Ba₄SiBr₄ [C2/m, No. 12] | r²SCAN+rVV10 | electron effective mass along b 0.38 m0 | effective mass of electrons at an angle of 6° to [10−1] 0.55 m0 | effective mass of electrons at an angle of 28° to [101] 1.1 m0
AgHgCdTe₃ [C2/m, No. 12] | DFT-r2SCAN | calculated band gap 0.00 eV
CrVOI₂ [P4₂/mmc, No. 131] | DFT-r2SCAN | bulk modulus B 25 GPa
Cu3Au-type ScPt₃ | DFT-r2SCAN | shortest Sc–Pt bond length 2.81 Å
Y–AlP(001) interface | r²SCAN with HSE06 band edges (remark: this method failed a lab check: a barrier's change between two contacts on one III–V crystal; this method failed a lab check: a barrier's change between two nitrides or other such compounds on Si or Ge) | Φ_Bn 0.09 eV | Φ_Bp 2.17 eV
rhombohedral TlBiS₂(01-12)/hexagonal ZnS(10-10) [4H polytype] heterointerface | r²SCAN+rVV10 with HSE06 band edges | barrier height for holes going from TlBiS₂ to ZnS 1.08 eV
C16H19BrO2S [P-1] | r²SCAN+rVV10 | energy above the hull (EAH) 163 meV atom⁻¹ | cohesive energy per atom 4.71 eV per atom | mass density 1.61 g cm⁻³
tin(II) tungstate [Ama2, No. 40] | r²SCANh | enthalpy of formation -1.93 eV per atom; vs measured: SnWO4 (phase not stated): formation enthalpy -1163 kJ/mol (298 K)
VCoSi [F-43m, No. 216] | DFT-r2SCAN | single-axis rms displacement u_rms (V, 0 K) 0.037 Å | single-axis rms displacement u_rms (Co, 0 K) 0.035 Å | single-axis rms displacement u_rms (Si, 0 K) 0.044 Å
inverse spinel dizinc stannate [Imma, No. 74] | DFT-r2SCAN | percent expansion of the a axis for 1% volume expansion 0.39 | Δb/b (%) per 1% ΔV/V 0.24 | percent change in lattice parameter c per 1% change in volume 0.37
Li₄MnWO₆ [C2, No. 5] | DFT-HSE06 | calculated E_g (direct) 2.83 eV | calculated SOC-corrected band gap 2.56 eV
Rb₂Fe₂O(AsO₄)₂ [Pnma, No. 62] | r²SCAN+U | CBM effective mass 2.90 m0
ScNi2IrB [P4/mmm] | DFT-r2SCAN | enthalpy of formation -0.56 eV per atom
C₉H₄S₄ [C2/c, No. 15] | r²SCAN+rVV10 | CBM effective mass 5.20 m0
Tb6OsI10 [P-1], at 300 K | r²SCAN+rVV10 | 50% quantile of the κ_L-weighted phonon frequency distribution for a 100 nm grain size 23 1/cm | 90% quantile of the κ_L-weighted phonon frequency distribution for a 100 nm grain size 69 1/cm
Tl₂MnAuBr₆ [P1, No. 1] | DFT-HSE06 | calculated band gap 0.59 eV
LiYSiO₄ [Pnma, No. 62] | DFT-r2SCAN | V/N 11.9 Å³/atom
FeAu₂F₈ [P2₁/c, No. 14] | r²SCAN+U | magnetic moment per atom 0.36 μB per atom
Sc₃Ga₂Ge₃ [I4cm, No. 108] | DFT-r2SCAN | shear elastic modulus 41.1 GPa | elastic modulus 106 GPa | Poisson ratio 0.29 | mass density 5.61 g cm⁻³ | bulk modulus (K) 85.5 GPa | universal anisotropy index A^U 0.35
BaH2 [P63/mmc], electrons | HSE06 + SOC | largest ratio of power factor to scattering time at 300 K 11 ×10¹⁰ W/(m K² s) | largest ratio of power factor to scattering time at 600 K 31 ×10¹⁰ W/(m K² s) | largest ratio of power factor to scattering time at 900 K 55 ×10¹⁰ W/(m K² s)
LaY2IrO7 [Cmcm] | DFT-HSE06 (remark: doubtful: it includes the strain energy of another functional's geometry) | energy relative to the composition-weighted average of La₃IrO₇ and Y₃IrO₇ in their Cmcm forms -29.42 meV atom⁻¹
SrCaPb [Pnma, No. 62] | DFT-HSE06 | calculated band gap 0.65 eV
Fe₃Co₄Ge [P4/mmm, No. 123] | DFT-r2SCAN | bulk modulus B 201 GPa
C₁₂H₁₃N₃O₂S [P-1, No. 2] | r²SCAN+rVV10 | CBM effective mass 1.90 m0